First-principles data

Compound; Space group; Method; Remark; Calculated band gap [eV]
Tm2Te5O13; P-1; DFT-HSE06; 4f levels left out; 4.16
Sn2Zn4Rh8CdMg; I4/mmm, #139; DFT-HSE06; -; 0.00